Computed values

Calculations on Al<sub>2</sub>AsSb [P3m1, trigonal] with DFT-PBE yield a unit cell volume of 106.9 Å³, a number of atoms in the cell of 4 and a volume per atom of 26.73 Å³.

With rigid-ion Morse (force field), we obtain for Zn3SiO5 [R3m] a cell volume V (hexagonal axes, 81 atoms) of 933.8 Å³.

Calculations on FeAl [Pm-3m] with optB86b-vdW yield a conventional cell volume (Z = 1) of 23.34 Å³.

With DFT-HSE06, we obtain for ZrCo2Sb2 [I4/mmm] a cell volume V of 177.8 Å³, a number of formula units Z of 2 and a volume per atom of 17.78 Å³.

Calculations on antiperovskite AlCTb<sub>3</sub> with DFT-r2SCAN yield a unit cell volume (5 atoms) of 118.0 Å³.

With rev-vdW-DF2, we obtain for In2SnSTe2 [P3m1] a volume of the unit cell of 177.7 Å³ and a number of formula units Z of 1.

Calculations on CaCl<sub>3</sub>Cs<sub>2</sub>I [Immm, orthorhombic] with DFT (LDA) yield a unit cell volume of 525.3 Å³ and a number of formula units Z of 2.

With DFT-PBE, we obtain for Mg3N2O8 [P21/c] a volume of the conventional unit cell of 284.2 Å³ and a number of atoms in the cell of 26.

Calculations on HoRu2B2 [#70] with DFT-r2SCAN yield a unit cell volume (Z = 8) of 565.6 Å³ and a volume per atom of 14.14 Å³.

With DFT-r2SCAN, we obtain for HfRhPdAg [Pmmm] a unit-cell volume of 64.02 Å³ and a number of atoms in the cell of 4.

With non-SCC DFTB (tight binding), we obtain for rock-salt SiC [Fm-3m] a unit-cell volume of 91.11 Å³ and a number of atoms in the cell of 8.

Calculations on BiGeTe<sub>3</sub> [C2/m, monoclinic] with PET-OMat-S (machine-learned potential) yield a unit cell volume (Z = 4) of 650.9 Å³ and a volume per atom of 32.55 Å³.